Simulation summary

1. tetragonal Ag$_{2}$BeS$_{4}$Sn (I$\bar{4}$2m, tetragonal), electrons as charge carriers: r²SCAN+SOC (remark: The undoped crystal's own electrons and holes change the coefficient by 10 μV/K or more up to 10¹⁸ per cm³ at 900 K, and the second set's often at heavier doping and lower temperature too. Those values hang on the gap, and on giving electrons and holes the same relaxation time. r2SCAN usually makes a gap too narrow. HSE06 gives these bands a gap of 1.45 eV) peak relaxation-time-normalized power factor at room temperature with S at least 100 μV K⁻¹ in absolute value 1.9 ×10¹⁰ W/(m K² s), peak relaxation-time-normalized power factor at 600 K with S at least 100 μV K⁻¹ in absolute value 6.4 ×10¹⁰ W/(m K² s), peak relaxation-time-normalized power factor at 900 K with S at least 100 μV K⁻¹ in absolute value 28 ×10¹⁰ W/(m K² s)
2. Ca2AlNbO6 (P21/c), holes: r²SCAN+SOC maximum power factor divided by relaxation time at room temperature 27 ×10¹⁰ W/(m K² s), maximum power factor divided by relaxation time at 600 K 38 ×10¹⁰ W/(m K² s), maximum power factor divided by relaxation time at 900 K 41 ×10¹⁰ W/(m K² s)
3. orthorhombic NNbO$_{3}$Sr$_{2}$ (Cmcm, orthorhombic), free holes: r²SCAN+SOC (remark: The undoped crystal's own electrons and holes change the coefficient by 10 μV/K or more up to 10¹⁸ per cm³ at 900 K, and the second set's often at heavier doping and lower temperature too. Those values hang on the gap, and on giving electrons and holes the same relaxation time. r2SCAN usually makes a gap too narrow. HSE06 gives these bands a gap of 1.52 eV) maximum power factor divided by relaxation time at room temperature 10 ×10¹⁰ W/(m K² s), maximum power factor divided by relaxation time at 600 K 18 ×10¹⁰ W/(m K² s), maximum power factor divided by relaxation time at 900 K 26 ×10¹⁰ W/(m K² s)
4. cubic double perovskite MoO$_{6}$Sr$_{2}$Zn, free holes: r²SCAN+SOC maximum power factor divided by relaxation time at room temperature 65 ×10¹⁰ W/(m K² s), maximum power factor divided by relaxation time at 600 K 120 ×10¹⁰ W/(m K² s), maximum power factor divided by relaxation time at 900 K 140 ×10¹⁰ W/(m K² s)